Calculated properties

Crystal, Space group, System, Functional, Electronic heat capacity coefficient γ [mJ/(mol K²)], expt.
LaCuS3, #167, -, PBEsol+DMFT, 4.685, -
C16 Zr2Ni, #140, -, PBEsol+DMFT, 7.824, Sommerfeld coefficient 14.55 mJ/(mol K²) (CuAl2 type)
NbPtAu, #63, -, PBEsol+DMFT, 4.635, -
A15 Nb3Au, -, uniaxial [001] strain of +0.75%, PBEsol+DMFT, 21.320, "unstrained Nb3Au (A15, Pm-3n): Sommerfeld coefficient 22.84 mJ/(mol K²)"
ScTiCu4SiAl, #123, -, PBEsol+DMFT, 7.240, -
B2 iron monoaluminide (FeAl), -, uniaxial [110] strain of +2%, PBEsol+DMFT, 11.766, -
L21 HfNi2Ga(110), -, film 4.2 angstroms in thickness, PBEsol+DMFT, 13.048, -
Ru5Co2, #166, -, PBEsol+DMFT, 43.449, -
CuAg3V4O12, Immm, -1.5% biaxial strain in the (001) plane, PBEsol+DMFT, 46.24, -
Hf4FeZn, #123, -, PBEsol+DMFT, 9.522, -
Ni5Al, P4/mmm, -, PBEsol+DMFT, 50.736, -
LaMo2Si2N, #139, -, PBEsol+DMFT, 6.198, -